Computed values

cubic Ti6PdPt (Pm-3); PET-OMat-S (machine-learned potential); transverse speed of sound in a polycrystal: 2.609 km/s; elastic Debye temperature: 345.5 K
tetragonal ordered LaTa1.5Nb0.5Ru3 (I4mm); PBEsol; transverse speed of sound in a polycrystal: 2.278 km/s; elastic Debye temperature: 292.4 K
HgZnSe2 (Cm), Cm order with 54% unlike pairs; PET-OMAD-S (machine-learned potential); transverse speed of sound in a polycrystal: 1.668 km/s; elastic Debye temperature: 189.8 K
orthorhombic Ca2Ag3Au3Ga4 (Imm2); PET-MAD-S 1.6 (machine-learned potential); transverse speed of sound in a polycrystal: 1.899 km/s; elastic Debye temperature: 235.3 K
Ca4Co3NiO4 (Fmmm); MACE-MPA-0 (machine-learned potential); transverse speed of sound in a polycrystal: 2.967 km/s; elastic Debye temperature: 393.5 K
monoclinic Pt3GeSe4Te4 (Cm); rVV10; transverse speed of sound in a polycrystal: 1.762 km/s; elastic Debye temperature: 200.7 K
tetragonal LaYMg2Cd4 (P4/mmm); PBEsol; transverse speed of sound in a polycrystal: 2.069 km/s; elastic Debye temperature: 240.1 K
tetragonal Ba5Mg (P4/mmm); PBEsol; transverse speed of sound in a polycrystal: 1.287 km/s; elastic Debye temperature: 113.6 K